Nb3Rh2As2 [Pmc21, orthorhombic]
functional: r2SCAN+rVV10
net magnetic moment per f.u.: 0.00 μB

SiP2O7 [P21/c, monoclinic]
functional: r2SCAN
net magnetic moment per f.u.: 0.00 μB

FeCl3 [P63/mcm]
functional: r2SCAN+U+rVV10
net magnetic moment per f.u.: 0.00 μB

AgNdO2 [I41/amd, tetragonal]
functional: PBE
remark: another spin order may be lower
net magnetic moment per f.u.: 2.95 μB